First-principles data

Task: estimate the SevenNet-l3i5 (machine-learned potential) result for WN (P63mc).
Answer: unit cell volume 164.1 Å³ and number of atoms in the cell 16

Q: What does PBE+D3(BJ) give for trigonal WTaS$_{3}$Se (P3m1)?
A: The unit cell volume (Z = 1) is 112.0 Å³ and the volume per atom is 18.67 Å³.

Task: estimate the PET-OMAD-S (machine-learned potential) result for tetragonal Cd$_{2}$YCP (P4mm).
Answer: unit cell volume (Z = 1) 95.30 Å³ and volume per atom 19.06 Å³

Task: estimate the GGA-PBE result for hexagonal Mg$_{3}$BiPAs$_{2}$ (P-6m2).
Answer: unit cell volume (Z = 1) 211.1 Å³

Task: estimate the r2SCAN+rVV10 result for C8H7NO4 (P21/c).
Answer: unit cell volume (Z = 4) 765.6 Å³

Q: What does r²SCAN give for antifluorite Mg$_{2}$Ge?
A: The unit cell volume is 256.5 Å³ and the number of formula units Z is 4.

Task: estimate the rVV10 result for trigonal Ge$_{2}$SSe$_{2}$Te (P3m1).
Answer: unit cell volume (6 atoms) 145.6 Å³

Task: estimate the r²SCAN result for tetragonal NbAs (I4$_{1}$md).
Answer: unit cell volume 140.8 Å³ and number of formula units Z 4

Task: estimate the SevenNet-0 (machine-learned potential) result for monoclinic Zr$_{2}$V$_{2}$CN (P2/m).
Answer: unit cell volume (Z = 1) 84.27 Å³ and volume per atom 14.05 Å³

Task: estimate the r²SCAN result for monoclinic Y$_{15}$CrO$_{16}$(O$_{2}$)$_{8}$ (Cm).
Answer: unit cell volume (96 atoms) 1217 Å³

Task: estimate the GGA-PBE result for CaTaO2N (Pmc21).
Answer: unit cell volume (Z = 4) 250.8 Å³

Task: estimate the SevenNet-0 (machine-learned potential) result for rhombohedral InGa$_{2}$AlS$_{6}$ (R3).
Answer: unit cell volume (hexagonal axes, 30 atoms) 581.6 Å³ and volume per atom 19.39 Å³

Task: estimate the GGA-PBEsol result for tetragonal ScPt$_{6}$Bi (P4/mmm).
Answer: unit cell volume (8 atoms) 131.1 Å³

Task: estimate the r²SCAN result for monoclinic Ca$_{3}$Mg$_{2}$As$_{2}$S$_{2}$ (C2/m).
Answer: unit cell volume (18 atoms) 427.7 Å³

Q: What does r2SCAN+rVV10 give for triclinic Ca$_{2}$Y$_{2}$HfSi$_{3}$O$_{13}$ (P-1)?
A: The unit cell volume (42 atoms) is 493.5 Å³.

Task: estimate the r²SCAN result for Heusler GdCu$_{2}$In.
Answer: unit cell volume (Z = 4) 292.2 Å³

Q: What does optPBE-vdW give for monoclinic Hf$_{5}$Se$_{3}$S (Cm)?
A: The unit cell volume is 379.5 Å³, the number of atoms in the cell is 18 and the volume per atom is 21.08 Å³.

Task: estimate the GGA-PBEsol result for orthorhombic Sc$_{3}$RuGa$_{2}$Al$_{2}$Zn (Amm2).
Answer: unit cell volume (Z = 2) 308.6 Å³

Q: What does r²SCAN give for rhombohedral TaON (R-3m)?
A: The unit cell volume (hexagonal axes, Z = 6) is 182.9 Å³ and the volume per atom is 10.16 Å³.

Q: What does MS2 give for hexagonal CaZnSn (P6$_{3}$mc)?
A: The unit cell volume is 139.1 Å³ and the number of atoms in the cell is 6.

Task: estimate the optB86b-vdW result for Al4SnC2Se (P-6m2).
Answer: unit cell volume (Z = 1) 113.8 Å³

Q: What does PBE+D3(BJ) give for CdZnTe2 (I-42d)?
A: The unit cell volume is 507.0 Å³ and the number of formula units Z is 4.

Q: What does r2SCAN+rVV10 give for monoclinic CsKBe$_{2}$O$_{3}$ (C2/m)?
A: The unit cell volume is 457.8 Å³ and the number of formula units Z is 4.

Task: estimate the r²SCAN result for tetragonal TaCo$_{2}$B$_{2}$ (I4/mmm).
Answer: unit cell volume 94.70 Å³ and number of formula units Z 2

Q: What does LAK give for diamond-cubic Ge (Fd-3m)?
A: The unit cell volume is 194.3 Å³ and the number of atoms in the cell is 8.

Q: What does GGA-PBEsol give for A15 Ta$_{3}$Au?
A: The unit cell volume is 138.8 Å³ and the number of formula units Z is 2.

Task: estimate the DFT-LDA result for hexagonal InCuAl$_{2}$O$_{4}$ (P-6m2).
Answer: unit cell volume (Z = 1) 84.20 Å³ and volume per atom 10.53 Å³

Task: estimate the MACE-MPA-0 (machine-learned potential) result for hexagonal Y2O2S (P-3m1).
Answer: unit cell volume (5 atoms) 83.56 Å³

Q: What does PET-OMat-S (machine-learned potential) give for tetragonal ZrTi$_{2}$N$_{3}$ (P4/mmm)?
A: The unit cell volume (12 atoms) is 127.2 Å³.

Task: estimate the SevenNet-0 (machine-learned potential) result for tetragonal InLiO (P4/mmm).
Answer: unit cell volume (Z = 1) 41.57 Å³

Q: What does GGA-PBEsol give for tetragonal TiRu$_{2}$Ni (I-4m2)?
A: The unit cell volume is 103.9 Å³ and the number of formula units Z is 2.

Q: What does r2SCAN+rVV10 give for CaI3(SCN) (P21/m)?
A: The unit cell volume (14 atoms) is 455.7 Å³.